Calculations on SrNi3ZnAl (P2/m) with BLYP yield a near-Fermi-level density of states (DOS, window half-width ≈ 0.2 eV) of 0.570 states/eV per atom.
With r2SCAN, we obtain for Sr2HfZrSb4 (P2/m) (lattice fixed to that of Ca2HfZrSb4) a near-Fermi-level density of states (DOS, window half-width ≈ 0.2 eV) of 0.164 states/eV per atom.